First-principles data

Formula & Space group & Method & Absorption cross section per unit volume of a small sphere in water from 400 to 700 nm [μm²/μm³] & Absorption cross section per unit volume of a small sphere in water from 700 to 1350 nm [μm²/μm³] \\
\hline
La$_{2}$NiZnC & P4/mmm & r²SCAN & 24 & 6.8 \\
La$_{4}$RuSn$_{2}$ & C2/m & r²SCAN & 14 & 4.9 \\
Y3Zn3Ga8 & Immm & r²SCAN & 10 & 3.8 \\
La$_{4}$Mg & I4/mmm & r²SCAN & 16 & 4.1 \\